Computed values

Formula; Symmetry; Functional; Result
trigonal MgTe; P-3m1, No. 164; HSE06+D3; "cell volume V 132.2 Å³; number of atoms in the cell 4"
body-centered tetragonal ZnO; -; MACE-MPA-0 (machine-learned potential); cell volume V (8 atoms) 104.3 Å³
orthorhombic TaGaO4; Cmmm, No. 65; PET-OMat-S (machine-learned potential); "cell volume V 135.9 Å³; number of formula units Z 2"
cubic HfSiO4; F-43m, No. 216; DFT-PBEsol; "cell volume V 547.7 Å³; number of atoms in the cell 24"
tetragonal Hg3MgO4; I4/mmm, No. 139; DFT-r2SCAN; "cell volume V 217.4 Å³; number of formula units Z 2"
rhombohedral Nb; R-3m, No. 166; DFT-r2SCAN; cell volume V (hexagonal axes, 9 atoms) 166.7 Å³
tetragonal Zn2Ni4CoFeC2; I4/mmm, No. 139; DFT-HSE06; "cell volume V 204.6 Å³; number of formula units Z 2; volume per atom 10.23 Å³"
tetragonal Ge2CdBi2; I4/mmm, No. 139; DFT-PBEsol; "cell volume V 248.4 Å³; number of formula units Z 2"
tetragonal Sn2TiLiO6; I4/m, No. 87; DFT-PBEsol; "cell volume V 222.9 Å³; number of atoms in the cell 20"
tetragonal Ir2Al2O7; I-4m2, No. 119; DFT-r2SCAN; "cell volume V 435.2 Å³; number of atoms in the cell 44"
sudburyite (PdSb); P63/mmc, No. 194; DFT-r2SCAN; "cell volume V 82.54 Å³; number of atoms in the cell 4"
tetragonal Ta3Se2; I4/mmm, No. 139; vdW-DF3-opt2; cell volume V (10 atoms) 193.2 Å³
hexagonal AlBaSi; P-6m2, No. 187; DFT-r2SCAN; cell volume V (3 atoms) 83.67 Å³
half-Heusler BiPtEr; -; MACE-MPA-0 (machine-learned potential); cell volume V (Z = 4) 298.4 Å³
monoclinic Hf3O5; C2/c, No. 15; MACE-MPA-0 (machine-learned potential); cell volume V (Z = 4) 408.3 Å³
monoclinic AgCuSb2; Pm, No. 6; DFT-PBEsol; "cell volume V 80.40 Å³; number of atoms in the cell 4; volume per atom 20.10 Å³"
rock-salt InAs; Fm-3m, No. 225; optB88-vdW; "cell volume V (8 atoms) 195.0 Å³; volume per atom 24.38 Å³"
orthorhombic NiTiSi2; Pmn21, No. 31; DFT-PBEsol; cell volume V (Z = 2) 101.6 Å³
trigonal SnMg4Ge11Se24; P312, No. 149; DFT-r2SCAN; cell volume V (40 atoms) 1009 Å³
Y4InN5; R-3m; DFT-PBEsol; cell volume V (hexagonal axes, Z = 3) 417.9 Å³
monoclinic Pb11SnCu2Ni6; Pm, No. 6; DFT-r2SCAN; "cell volume V 429.7 Å³; number of atoms in the cell 20"
monoclinic Al2GaInN4; Pm, No. 6; DFT (LDA); "cell volume V (8 atoms) 93.18 Å³; volume per atom 11.65 Å³"
rhombohedral Al6PtLa2Ge4; R-3m, No. 166; DFT-r2SCAN; cell volume V (hexagonal axes, Z = 3) 826.8 Å³
pyrite-type RuS2; -; r2SCAN+D3(BJ); cell volume V (Z = 4) 176.2 Å³